DFT results

C on N's site next to Y on Al's site in wurtzite AlN in P63mc was studied in HSE06, where its binding energy (positive if they attract) (C_N(+3) + Y_Al(0) → C_N–Y_Al(+3)) equals 1.45 eV, its binding energy (positive if they attract) (C_N(0) + Y_Al(0) → C_N–Y_Al(0)) equals 0.63 eV and its binding energy (positive if they attract) (C_N(-1) + Y_Al(0) → C_N–Y_Al(-1)) equals -0.17 eV.